First-principles data

[r2SCAN meta-GGA] TiVMo in Imma: E_f = 0.0 eV/atom
[r2SCAN meta-GGA] Sc4IrAl in F-43m: E_f = -0.6 eV/atom
[SevenNet-l3i5 (machine-learned potential)] Mn5Pd in Pmmm: E_f = 0.1 eV/atom
[SevenNet-l3i5 (machine-learned potential)] Cu2NF in I4_1/amd: E_f = 0.0 eV/atom